Er4C2O(0001) slab (space group R-3m); r²SCAN+D4; work function φ: 4.12 eV
Ca3Mg2Al4 (space group C2/m); DFT (r2SCAN); bare intraband plasma frequency ħω_p: 3.20 eV; smallest principal value of unscreened ħω_p: 2.66 eV; lowest-energy plasmon: 11.96 eV; plasmonic quality factor −ε1/ε2 at 633 nm: 0.42; fraction of incident sunlight absorbed by an opaque specimen: 39 %; visible transmittance T_vis at a film thickness of 10 nm: 24 %
TaMnRuSn (space group F-43m), T/K = 600; DFT (r2SCAN); force from third-order IFCs as % of that from second-order IFCs at classical thermal displacements: 15; Γ_4ph as a percentage of Γ_total for heat-carrying phonons: 7; coherences' conductivity κC as a percentage of total lattice thermal conductivity: 1
Cs2NaScH6(110) slab (space group Fm-3m), 12.5 Å thick; rSCAN; computed smallest direct gap: 3.083 eV
amorphous silicon-antimony-tellurium-selenium (20 at.% Si, 28 at.% Sb, 30 at.% Te and 22 at.% Se); r²SCAN+rVV10 (remark: a learned potential made the glass); density ρ: 4.76 g/cm³
TiVS2Te2 (space group P-6m2); rVV10; wavenumber of the lowest-lying optical phonon at the Brillouin zone centre (negative if imaginary): 25.75 cm-1
Ba4SnTe5 (space group I4); r²SCAN+rVV10; ΔEf: -1.71 eV per atom
Sr2Si3O8 (space group P21/c); hybrid DFT (HSE06); ΔEf: -3.04 eV per atom